Compound  Symmetry  System  Theory  Remark  Average electron effective mass [m₀]
C3H20N4S10  Fmm2, no. 42  -  HSE06+D3(BJ)  -  0.97
CsCuH2F8  C2/m, no. 12  -  r2SCAN  -  11.00
VBO3  R-3, no. 148  -  r2SCAN  not the ground state  4.20
K4Zn3PdF12  Im-3m, no. 229  -  r2SCAN  -  21.00
Sr3SnAt2  Immm, no. 71  -  r²SCAN+rVV10  -  0.26
CeGaO3  Pnma  -  r²SCAN+U  -  45.00
CaGeSe2  Pmn21, no. 31  -  r²SCAN+rVV10  -  0.36
CsRbSeS  P3m1, no. 156  -  r²SCAN+rVV10  -  0.43
Na2InNiF8  P2/m, no. 10  -  r²SCAN+rVV10  doubtful  5.60
MgMn4Ta4Nb4O24  P1  -  r²SCAN+U  -  4.50
Cd3Zn2Te4Se  Cm, no. 8  under 6 GPa  vdW-DF  -  0.09
vacancy-ordered double perovskite Rb2SeBr6  -  ε_[111] = -2.4%, uniaxial  r2SCAN  doubtful  0.38
Ba4YNp3O12  C2/m, no. 12  -  r2SCAN  -  23.00
Be2Mg2STe3  Pmm2, no. 25  -  PBEsol+D3(BJ)  -  0.27
Bi2MnSnO6  R3  -  r²SCAN+U  -  0.96
MnTaNbO6  P42nm, no. 102  -  r²SCAN+U  -  1.90
C10H4N2S2  P21/c  +2% biaxial strain in the (010) plane  r²SCAN+rVV10  -  2.39
As2OSe2  C2/m, no. 12  -  rVV10  -  0.34
RbAmI6  P-1, no. 2  -  r²SCAN+rVV10  -  1.40
AgAlGeO4  I-4, no. 82  -  r2SCAN  -  0.53
BaCaTi2O6  Amm2, no. 38  under biaxial strain of -3% in the (010) plane  r2SCAN  -  0.84
NaAg2BiCl6  R3, no. 146  -  r2SCAN  -  1.04
AgAlS2  R-3m  -  mBJ  -  0.32
BaAlBO3F2  P63/m  -  r2SCAN  -  0.46
RhTeCl  C2/m  +2.4% shear strain between [001] and [010]  r²SCAN+rVV10  doubtful  0.46
BaNb2O6  C2/m  -  PBEsol  -  1.03
RbV2SbO8  Pnma, no. 62  -  r2SCAN  -  3.50
Sr2CoTiO6  Fm-3m, no. 225  -  r²SCAN+U  -  2.40
Ga2AlPTe3  Cm, no. 8  -  r2SCAN  doubtful  0.29
C6H16BrN  P21  -  r²SCAN+rVV10  -  0.96
OsOF4  P21/c, no. 14  -  r²SCAN+rVV10  -  7.10
baddeleyite-type HfO2  -  [010]–[001] shear strain: +1.5%  LMBJ  -  1.53